westerveldite (FeAs) by BEEF-vdW (remark: not the ground state) -> magnetic moment 0.50 μB per formula unit
Rb₂MgSiTe₂Se₂ [P2₁2₁2, no. 18] by r2SCAN+rVV10 -> magnetic moment 0.00 μB per formula unit